First-principles data

- CaNi12B6 [R-3m]: r2SCAN free-carrier plasma frequency 3.25 eV, Fermi-surface rms average of vF 3.00 ×10⁵ m/s, interconnect figure of merit ρλ 14.5 ×10⁻¹⁶ Ω m², minimum unscreened plasma frequency 3.24 eV, ωp,max 3.28 eV, best-axis ρλ 14.1 ×10⁻¹⁶ Ω m²
- Hf2Au3 [I4/mmm]: r2SCAN mean Bader effective charge QB of Hf 1.77 e, mean Bader effective charge QB of Au -1.18 e